DFT results

According to SevenNet-l3i5 (machine-learned potential), AgAuCu2Sn8 in I4/mmm has a unit cell volume of 590.6 Å³, a number of atoms in the cell of 24 and a volume per atom of 24.61 Å³.

At the PBE+D3(BJ) level, Ba2CaPbO in P4/mmm shows a unit cell volume (Z = 1) of 151.8 Å³ and a volume per atom of 30.36 Å³.